DFT results

PBEsol+DMFT run on Fe4 S4 Se1 Te3 (Cm, #8) finished: Sommerfeld coefficient γ = 18.77 mJ/(mol K²)
PBEsol+DMFT run on IrCo2Ni2 (P4/n), 2 + 2 superlattice finished: Sommerfeld coefficient γ = 32.775 mJ/(mol K²)